Simulation summary

r²SCAN run on ZrPtZn11 (space group C2/m) finished: formation energy per atom = -0.25 eV atom⁻¹